Calculated properties

crystal; symmetry; theory; result
Hf2GeN; P63/mmc; HSE12s; "unit-cell volume 121.3 Å³; number of formula units Z 2"
Zr6PtZn; Pm-3; r2SCAN+SOC; unit cell volume (8 atoms) 163.2 Å³
NbPtSi; P4/nmm; hybrid DFT (HSE06); "unit cell volume 92.00 Å³; number of formula units Z 2; volume per atom 15.33 Å³"
FrCsAgGaCl6; F-43m; PBEsol+SOC; "unit cell volume (Z = 4) 1053 Å³; volume per atom 26.32 Å³"
buetschliite (K2Ca(CO3)2); -; r2SCANh; "conventional cell volume (hexagonal axes) 449.1 Å³; number of formula units Z 3"
Cu2HfAs2; P-3m1; PET-OMAD-S (machine-learned potential); unit cell volume (Z = 1) 82.83 Å³
ZrTaN3; Cmcm; DFT (r2SCAN); "conventional cell volume 223.4 Å³; number of formula units Z 4"
AuInAs2; P4/mmm; SevenNet-l3i5 (machine-learned potential); "volume of the conventional unit cell 85.48 Å³; number of atoms in the cell 4; volume per atom 21.37 Å³"
NaFeS2; I-42d; DFT-PBE; "unit cell volume 367.4 Å³; number of formula units Z 4; volume per atom 22.96 Å³"
In6P5As; C222; GFN1-xTB (tight binding); unit-cell volume (24 atoms) 643.9 Å³
WTeSe6; R-3; DFT-PBE; "unit cell volume (hexagonal axes, 24 atoms) 611.2 Å³; volume per atom 25.47 Å³"
NaCl-type cadmium sulfide; -; revPBE; "unit-cell volume 168.8 Å³; number of formula units Z 4; volume per atom 21.10 Å³"
SrAl4; I4/mmm; PET-OMAD-S (machine-learned potential); "unit cell volume 217.5 Å³; number of formula units Z 2"
AlBAs2; P-4m2; DFT-PBEsol; unit cell volume (Z = 1) 72.14 Å³
K2Zn(CO3)2; R-3m; r2SCAN+rVV10; "conventional cell volume (hexagonal axes) 388.1 Å³; number of atoms in the cell 33"
Au2Ag2Sn; C2/c; PET-MAD-S 1.6 (machine-learned potential); unit-cell volume (Z = 4) 374.6 Å³
Pd4GeSi; P4/mmm; SCAN; "cell volume V 93.74 Å³; number of formula units Z 1; volume per atom 15.62 Å³"
In4GaAlP6; Cm; PET-MAD-S 1.6 (machine-learned potential); "cell volume V 571.7 Å³; number of atoms in the cell 24; volume per atom 23.82 Å³"
C; R-3m; r2SCAN+rVV10; "unit-cell volume (hexagonal axes) 107.0 Å³; number of atoms in the cell 12"
Hg3Te2; P21; DFT (r2SCAN); unit cell volume (20 atoms) 700.4 Å³
GeSiCSn; R3m; DFT-PBE; "unit cell volume (hexagonal axes) 228.3 Å³; number of atoms in the cell 12"
NbZnGa; P63/mmc; DFT-PBEsol; "volume of the unit cell (Z = 2) 91.39 Å³; volume per atom 15.23 Å³"
Sc6Sn2SiTe3; C2/m; DFT (r2SCAN); cell volume (Z = 2) 598.5 Å³
Li6AsPO8; P23; SevenNet-0 (machine-learned potential); "unit cell volume 166.2 Å³; number of formula units Z 1; volume per atom 10.39 Å³"
Mg2Zr5N8; F222; DFT (r2SCAN); "unit-cell volume 747.6 Å³; number of atoms in the cell 60"
CoCu; P63/mmc; DFT (r2SCAN); unit cell volume (4 atoms) 45.03 Å³
K2NiTe2; Immm; DFT-PBE; "unit cell volume 321.5 Å³; number of formula units Z 2"
Ti2Nb2Ru; R-3m; HISS; "volume of the unit cell (hexagonal axes) 244.4 Å³; number of atoms in the cell 15"
La2Rh4GaAl3; P-4m2; DFT-PBEsol; "volume of the conventional unit cell 184.4 Å³; number of formula units Z 1"
MgGeN2; R3m; DFT-PBEsol; "cell volume V (hexagonal axes) 143.6 Å³; number of atoms in the cell 12"
WNi4; I4/m; DFT-PBEsol; unit cell volume (10 atoms) 112.7 Å³
GaSnO2; R-3m; DFT (r2SCAN); "cell volume V (hexagonal axes, 12 atoms) 159.1 Å³; volume per atom 13.26 Å³"